Computed values

| formula | symmetry | system | method | remark | result | lab value |
|---|---|---|---|---|---|---|
| amorphous Si92.9H7.1 (2.4 g/cc) | - | - | r2SCAN+rVV10 | a learned potential made the glass | phonon contribution to the entropy at 300 K 2.38 k_B per atom; vibrational zero-point energy 69.6 meV per atom | - |
| In2Pd13 | P-1 | - | DFT-r2SCAN | - | E_hull 19 meV per atom; cohesive energy 4.13 eV per atom; D(EF) 1.14 per eV per atom; bare Sommerfeld coefficient 40.2 mJ/(mol K²); theoretical density 11.53 g cm⁻³ | - |
| Mg4N12P6Te | I-43m | - | first-order quasi-harmonic phonons in HSE06 (with r2SCAN's k-mesh correction) | - | orientationally averaged CLTE at T = 300 K calculated with HSE06 2.4 ppm/K; linear expansion coefficient α averaged over 300–1000 K with the HSE06 hybrid functional 3.9 ppm/K; average Grüneisen parameter at 300 K (HSE06) 0.59; HSE06 thermal pressure coefficient at 300 K 1.10 MPa/K; B_Reuss at 300 K from HSE06 151.8 GPa; isobaric molar heat capacity at 300 K using the HSE06 hybrid functional 338 J/(mol K) | - |
| Ti4O5 | I4/m | - | PBEsol+DMFT | - | electronic heat capacity coefficient 12.510 mJ/(mol K²) | - |
| Cr2GeN | R-3m | - | DFT-r2SCAN | - | E_hull 89 meV per atom; cohesive energy 4.26 eV per atom; D(EF) 0.48 per eV per atom; bare Sommerfeld coefficient 4.56 mJ/(mol K²); theoretical density 6.63 g cm⁻³ | - |
| CrO6Pd2 | P-1 | - | r2SCAN+rVV10 | - | constant-volume heat capacity (Cv, 50 K) 18.9 J/(mol K); constant-volume heat capacity (Cv, 100 K) 49.5 J/(mol K); constant-volume heat capacity (Cv, 200 K) 118.8 J/(mol K); constant-volume heat capacity (Cv, 298 K) 162.0 J/(mol K); constant-volume heat capacity (Cv, 600 K) 205.2 J/(mol K); constant-volume heat capacity (Cv, 1000 K) 216.9 J/(mol K) | - |
| AlB2Mn5Ti2 | P4/mbm | - | DFT-r2SCAN | - | E_hull 74 meV per atom; cohesive energy 4.53 eV per atom; D(EF) 0.52 per eV per atom; bare Sommerfeld coefficient 12.3 mJ/(mol K²); theoretical density 5.99 g cm⁻³ | - |
| TaNbMn | I4mm | - | DFT-r2SCAN | - | E_hull 83 meV per atom; cohesive energy 5.88 eV per atom; D(EF) 0.39 per eV per atom; bare Sommerfeld coefficient 2.73 mJ/(mol K²); theoretical density 11.71 g cm⁻³; E_form (SOC) -0.011 eV per atom | - |
| PdZr2 | I4/mcm | - | DFT-r2SCAN | - | E_hull 15 meV per atom; cohesive energy 5.64 eV per atom; D(EF) 1.03 per eV per atom; bare Sommerfeld coefficient 7.32 mJ/(mol K²); theoretical density 7.93 g cm⁻³ | PdZr2 (amorphous): density 7.97 g/cm³ (melt-spun metallic glass, nominal composition) |
| CoNiRuTa | Pmmm | - | PBEsol+DMFT | - | electronic heat capacity coefficient 18.068 mJ/(mol K²) | - |
| Rh4PtIn5 | P4/mmm | - | DFT-r2SCAN | - | E_hull 32 meV per atom; cohesive energy 4.45 eV per atom; D(EF) 0.36 per eV per atom; bare Sommerfeld coefficient 8.5 mJ/(mol K²); theoretical density 11.74 g cm⁻³; E_form (SOC) -0.496 eV per atom | - |
| Cu2Hf2Ti3 | R3m | - | DFT-r2SCAN | - | E_hull 87 meV per atom; cohesive energy 4.97 eV per atom; D(EF) 0.64 per eV per atom; bare Sommerfeld coefficient 10.50 mJ/(mol K²); theoretical density 8.77 g cm⁻³; E_form (SOC) -0.032 eV per atom | - |
| CoIr3 | R-3m | (11-20) face, 4.0 Å film | PBEsol+DMFT | - | electronic heat capacity coefficient 29.376 mJ/(mol K²) | - |
| Ge3Mg6Sr2 | P-62m | - | DFT-r2SCAN | - | E_hull 61 meV per atom; cohesive energy 2.70 eV per atom; D(EF) 0.29 per eV per atom; bare Sommerfeld coefficient 7.6 mJ/(mol K²); theoretical density 3.28 g cm⁻³ | - |
| Ba2CaRuSe6 | C2/m | - | PBEsol+DMFT | - | electronic heat capacity coefficient 2.77 mJ/(mol K²) | - |
| As6H2Si5 | I-43m | - | a learned potential, harmonic, on a structure that the potential relaxed and DFT didn't | - | ω_upper/ω_lower of the lowest phonon gap (MLIP, 1 if none) 1.07; EZP (ML potential) 70.4 meV per atom; MLIP vibrational entropy S_vib at 298 K 313 J/(mol K) | - |
| Al11NO15 | P1 | - | DFT-r2SCAN | - | vibrational contribution to the entropy at 50 K 3 J/(mol K); vibrational contribution to the entropy at 100 K 30 J/(mol K); vibrational contribution to the entropy at 200 K 148 J/(mol K); vibrational contribution to the entropy at 298 K 292 J/(mol K); vibrational contribution to the entropy at 600 K 653 J/(mol K); vibrational contribution to the entropy at 1000 K 969 J/(mol K) | - |
| delafossite AgAlO2 | R-3m | at 3 GPa | PET-OMAD-S (machine-learned potential) | - | S(298.15 K) 70.36 J/(mol K) | - |
| Ru3Ta4V | P4/mmm | - | DFT-r2SCAN | - | E_hull 5 meV per atom; cohesive energy 7.32 eV per atom; D(EF) 0.50 per eV per atom; bare Sommerfeld coefficient 9.44 mJ/(mol K²); theoretical density 14.37 g cm⁻³; E_form (SOC) -0.408 eV per atom | - |
| Co2F2O3Se | Pnma | - | r2SCAN+U | - | vibrational contribution to the entropy at 50 K 9.6 J/(mol K); vibrational contribution to the entropy at 100 K 42.4 J/(mol K); vibrational contribution to the entropy at 200 K 113.6 J/(mol K); vibrational contribution to the entropy at 298 K 172.0 J/(mol K); vibrational contribution to the entropy at 600 K 294.4 J/(mol K); vibrational contribution to the entropy at 1000 K 392.8 J/(mol K) | - |
| Al2SSi | I-42d | - | DFT-r2SCAN | - | vibrational contribution to the entropy at 50 K 5.2 J/(mol K); vibrational contribution to the entropy at 100 K 22.4 J/(mol K); vibrational contribution to the entropy at 200 K 60.8 J/(mol K); vibrational contribution to the entropy at 298 K 92.0 J/(mol K); vibrational contribution to the entropy at 600 K 155.6 J/(mol K); vibrational contribution to the entropy at 1000 K 205.2 J/(mol K) | - |
| CaYAu6 | C2/m | - | DFT-r2SCAN | - | E_hull 54 meV per atom; cohesive energy 3.98 eV per atom; D(EF) 0.35 per eV per atom; bare Sommerfeld coefficient 6.72 mJ/(mol K²); theoretical density 13.69 g cm⁻³; E_form (SOC) -0.628 eV per atom | - |
| As2CaLaPd2 | P-3m1 | - | DFT-r2SCAN | - | E_hull 0.0 meV per atom; cohesive energy 4.57 eV per atom; D(EF) 0.24 per eV per atom; bare Sommerfeld coefficient 3.36 mJ/(mol K²); theoretical density 6.85 g cm⁻³ | - |
| Cl12GePu7 | R-3 | - | r2SCAN+U | - | E_hull 0.0 meV per atom; D(EF) 0.61 per eV per atom; bare Sommerfeld coefficient 28.8 mJ/(mol K²); theoretical density 5.52 g cm⁻³; N(EF) including spin-orbit coupling 0.64 per eV per atom | - |